NiPdF6 in R-3, #148, (0001) slab, terminated by half a layer of Ni over 3 F by r2SCAN+U → atom-projected moment m of the Ni atoms closest to the surface 1.73 Bohr magnetons
KLaIn2Br6 in R3, #146 by r2SCAN+rVV10 → ΔE_f -1.55 eV per atom
F-43m BeTe(100) on F-43m AlAs(100), fit 2 by r2SCAN+rVV10 with HSE06 band edges (remark: this method missed its lab check) → conduction band step from AlAs to BeTe 1.08 eV
D022 NbAl3 in I4/mmm, #139, +2% biaxial strain parallel to (110), zero out-of-plane strain by HSE06 → calculated band gap 0.00 eV; vs lab value: unstrained NbAl3 (tI8 (Al3Ti type), I4/mmm): band gap 0 eV (a metal, no gap)
beta-Ga2O3, beryllium–beryllium defect pair (Be_Ga–Be_Ga) by HSE06 (remark: shallow levels aren't counted) → most negative thermodynamically stable charge state -2 e
La2Ni2Al in C2/c, #15 by r2SCAN → ΔE_f -0.41 eV per atom
IrCo6Pt in P-6m2, #187 by PBEsol+DMFT → largest lasting magnetic moment of any d shell in the paramagnetic regime 0.813 Bohr magnetons, maximum short-time (τ = 0) d-shell moment 1.649 Bohr magnetons
Cd3Mg2SeTe4 in R3m by PBEsol → bulk modulus B_0 41 GPa